Simulation summary

crystal & symmetry & system & theory & remark & result & observed \\
\hline
Al6Y & #125 & neutral Y-on-Al antisite (5-fold site), 28-atom cell, Al-rich & vdW-DF-C09 & doubtful: it includes the strain energy of another functional's geometry & formation energy 1.18 eV & - \\
IrNi2Nb & #63 & - & DFT-r2SCAN & - & states at the Fermi level per eV per atom of its element (Nb 4d) 0.34; states at the Fermi level per eV per atom of its element (Ni 3d) 0.37; states at the Fermi level per eV per atom of its element (Ir 5d) 0.21 & - \\
BeZn4S5 & #119 & S-on-Zn antisite, site 4e at 0 0 0.41 & r2SCAN with HSE06 band edges & - & zero phonon line (electron capture at charge 0) 1.90 eV; relaxation energy (electron capture at charge 0) 1.35 eV; mean phonon energy (electron capture at charge 0) 30 meV; lower bound on the Huang Rhys factor (electron capture at charge 0) 44.3; classical barrier to nonradiative capture (electron capture at charge 0) 0.06 eV & - \\
B & Pnnm & - & DFT-r2SCAN & - & percent change of axes for 1 percent of volume (a) 0.29; percent change of axes for 1 percent of volume (b) 0.30; percent change of axes for 1 percent of volume (c) 0.40 & - \\
LiLa2ScS5 & Cmc21 & - & DFT-r2SCAN & - & energy above hull 43 meV/atom; cohesive energy 5.39 eV/atom; density 4.20 g/cm³ & - \\
OsZrP & #62 & - & DFT-r2SCAN & - & field gradient Vzz (Zr) -5.07 ×10²¹ V/m²; field gradient's asymmetry (Zr) 0.31; quadrupole coupling size (Zr) 21.6 MHz; highest NQR line (Zr) 6.35 MHz; field gradient Vzz (P) 0.94 ×10²¹ V/m² & - \\
NpPd2K2Se4 & #12 & - & r2SCAN+rVV10 & - & formation energy -1.13 eV per atom & - \\
TaNb14Sn & P4/mmm & - & DFT-r2SCAN & - & states at Fermi level with spin-orbit coupling 1.15 per eV per atom & - \\
Al4CdAs4Se & #160 & C incorporated on the As sublattice, site 3a at 0 0 0.85 & DFT-HSE06 & - & transition level above valence band (0/-1) 0.09 eV; transition level below conduction band (0/-1) 2.15 eV & - \\
AlMo3Nb3Ta & #146 & - & PET-OMAD-S (machine-learned potential) & - & lowest optical phonon at the zone centre (negative if imaginary) 109.8 cm⁻¹ & - \\
Mo3Ga(110)/rhombohedral barium titanate (11-20) junction & - & - & r2SCAN+rVV10 & this method failed a lab check: work of separation & work of separation 2.10 J/m² & - \\
Bi2ZnY6 & #189 & - & r2SCAN+rVV10 & - & net spin moment (with spin-orbit coupling) 6.12 μB per formula unit & - \\
Pd9CrSb2 & #123 & 121Sb Mössbauer resonance & DFT-r2SCAN & - & isomer shift against InSb (Sb) 0.57 mm/s; quadrupole coupling (Sb) 0.40 mm/s; field gradient Vzz (Sb) -0.90 ×10²¹ V/m²; field gradient's asymmetry (Sb) 0.00 & - \\
Ga2CuZr2 & #127 & - & DFT-r2SCAN & - & colour CIELAB (L*) 77; colour CIELAB (a*) 1; colour CIELAB (b*) 1; colour CIELAB (C*) 1 & - \\
ullmannite-type IrBiSe & - & Cl incorporated on the Se sublattice, in the growth that favours it most & r2SCAN with HSE06 band edges & further charges may be stable & formation energy with Fermi level in mid gap 1.26 eV & - \\
Np2CaSrO8 & #13 & - & DFT-HSE06 & - & computed band gap 3.03 eV & - \\
tin(100)/PrMg2(110) junction & - & - & r2SCAN+rVV10 & - & work of separation 2.16 J/m²; shortest distance across 2.92 Å; contact potential 0.756 eV & - \\
CuRh2Ta & #225 & - & DFT-r2SCAN & - & mean Bader basin volume (Ta) 12.5 Å³; mean Bader basin volume (Rh) 16.5 Å³; mean Bader basin volume (Cu) 11.2 Å³ & - \\
K2Au2SnS4 & P-1 & Au on K's site, site 2i at 0.21 0.19 0.58 & r2SCAN+rVV10 with HSE06 band edges & - & zero phonon line (hole capture at charge -2) 1.62 eV; relaxation energy (hole capture at charge -2) 0.43 eV; mean phonon energy (hole capture at charge -2) 19 meV; lower bound on the Huang Rhys factor (hole capture at charge -2) 23.2; classical barrier to nonradiative capture (hole capture at charge -2) 0.81 eV; emission peak if radiative (hole capture at charge -2) 1.18 eV & - \\
Ga2Co6Y3 & #229 & - & DFT-r2SCAN & - & states at the Fermi level per eV per atom of its element (Y 4d) 0.57; states at the Fermi level per eV per atom of its element (Co 3d) 1.24; states at the Fermi level per eV per atom of its element (Ga 4s) 0.017; states at the Fermi level per eV per atom of its element (Ga 4p) 0.43 & - \\
SnAgLa2 & #11 & - & DFT-r2SCAN & - & shear modulus 24.6 GPa; Young's modulus 63.9 GPa; Poisson ratio 0.30; density 6.77 g/cm³; hydrostatic bulk modulus 52.8 GPa; universal anisotropy index 0.48 & - \\
In2HgS4 & #227 & - & DFT-HSE06 & - & computed band gap 1.48 eV & band gap 2.0 eV (spinel) \\
SnIn5Sr6 & #65 & - & DFT-r2SCAN & - & volume 33.3 Å³ per atom & - \\
Ho3NTe3 & #14 & - & r2SCAN+rVV10 & - & electron density of states mass 1.5 m_e; effective density of conduction states at 300 K 4.7e+19 per cm³; distance to the next conduction band 0.05 eV; hole mass 0.44 m_e; hole density of states mass 0.51 m_e; effective density of valence states at 300 K 9.2e+18 per cm³ & - \\
quartz-type GeO2 & - & -3% uniaxial strain along [0001], other dimensions held & DFT-PBEsol & - & energy relative to the unstrained cell 4.408 meV/atom; uniaxial stress, positive in tension -3.463 GPa & - \\
Ag2PtMg6 & #164 & (10-11) surface plane, 14.7 Å film & DFT-r2SCAN & - & density of states within about 0.2 eV of the Fermi level 0.380 states/eV per atom & - \\
GaPt2Mn2Li & #47 & - & DFT-r2SCAN & - & magnetic moment 0.00 μB per atom & - \\
BaGeTe2 & #15 & - & r2SCAN+rVV10 & - & shear modulus 10.3 GPa; Young's modulus 27.2 GPa; Poisson ratio 0.32; density 5.08 g/cm³; hydrostatic bulk modulus 24.5 GPa; universal anisotropy index 8.5 & - \\
Cs3Br2Cl & #71 & - & r2SCAN+rVV10 & - & distance to the next valence band 0.00 eV & - \\
PdTcO4 & #14 & +3% biaxial strain in the (001) plane, other dimensions held & TASK & - & density of states within about 0.4 eV of the Fermi level 0.528 states/eV per atom & - \\
TaAgO3 & #148 & - & DFT-r2SCAN & - & mean phonon frequency (Ag) 77 cm-1; mean phonon frequency (Ta) 171 cm-1; mean phonon frequency (O) 444 cm-1 & - \\
AuRb6H2Cl3 & #12 & - & r2SCAN+rVV10 & - & electrons per atom (filled shells, Cl 3p) 5.8; band centre from the valence band top (filled shells, Cl 3p) -2.42 eV & - \\